Calculated properties

Formula, Space group, Functional, Remark, Result
OsGa3, P42/mnm, r2SCAN meta-GGA, without LO-TO splitting, highest-frequency Γ mode without LO–TO splitting 307 cm-1
BaAlGa2Si, I4mm, HSE06 hybrid DFT, -, calculated E_g 0.00 eV